Simulation summary

PBEsol, with the gap widened to HSE06's run on Sc2TeSe2 [Immm] finished: optical dielectric constant ε_∞ with the gap opened to match HSE06 = 10.3, total (electronic + ionic) dielectric constant with the gap shifted to that of HSE06 = 22.5